Computed values

PET-OMAD-S (machine-learned potential) run on antifluorite disodium oxide (remark: without LO-TO splitting) finished: highest optical phonon frequency at Γ = 275 cm⁻¹